DFT results

crystal, space group, functional, daylight through a 10 nm film [%], width of hyperbolic range [eV], mean interband ε2 from 800 to 2500 nm
Sr2LaSe3, #164, r²SCAN+rVV10, 85, 0.48, 4.6
Ag3Sc2SnSe6, C2/m, r²SCAN, 48, 0.13, 4.0
Y4AsSe3, #139, r²SCAN, 85, 0.00, 7.1
AcC2, #139, r²SCAN, 88, 0.20, 3.3
Sr2LaAg2, P4/mbm, r²SCAN, 37, 0.00, 33
Ni, #139, r²SCAN, 20, 0.00, 27
Y5TaN6, C2/m, r²SCAN, 90, 0.00, 6.4
KHf2Te4, #12, r²SCAN+rVV10, 65, 0.58, 2.9
Y3CTe2, #71, r²SCAN+rVV10, 43, 0.29, 1.7
Li2LaTa2O7, I4/mmm, r²SCAN, 92, 0.38, 3.4
AgTe2Se, #139, r²SCAN+rVV10, 48, 0.00, 48
Ca3GaAlGe2, #44, r²SCAN, 26, 0.36, 8.4
Sc3HfZr4N8, #166, r²SCAN, 84, 0.00, 8.2
Cs2PbF5, Immm, r²SCAN, 99, 1.35, 0.00
BiP2O6, #63, r²SCAN, 98, 1.22, 0.01
Sr6IrAu, C2/m, r²SCAN+rVV10, 50, 0.00, 25